Calculated properties

compound	space group	functional	result
Zn4Au5Hf	P4/mmm	r²SCAN	conventional cell volume 163.3 Å³; number of formula units Z 1
W3Nb	Immm	HISS	cell volume (8 atoms) 129.1 Å³
orthorhombic Pb2Sb2O7	Ima2	r2SCANh	volume of the conventional unit cell (Z = 4) 615.6 Å³; volume per atom 13.99 Å³
NiLi6Cl8	Fm-3m	DFT-LDA	cell volume 964.4 Å³; number of atoms in the cell 60
Lu3LaS8	P1	r²SCAN	unit cell volume (12 atoms) 274.3 Å³; volume per atom 22.86 Å³
CsSO3F	Ima2	HSE	unit-cell volume 471.6 Å³; number of formula units Z 4
Ba2WO5	Pnma	r2SCAN+D3(BJ)-ATM+SOC	unit-cell volume (32 atoms) 486.1 Å³
InHf2	P63/mmc	r²SCAN	unit cell volume 129.4 Å³; number of atoms in the cell 6
Zr9Cr4Fe	P63/mmc	GGA-PBE	volume of the conventional unit cell 525.8 Å³; number of atoms in the cell 28
ZnMgCdS3	Pm	PET-OMAD-S (machine-learned potential)	volume of the unit cell (Z = 2) 265.4 Å³
AlPtZr	P63/mmc	r2SCAN+SOC	unit cell volume (Z = 2) 103.4 Å³
Ta3SBr7	Cm	r2SCAN+rVV10	cell volume (Z = 2) 549.6 Å³; volume per atom 24.98 Å³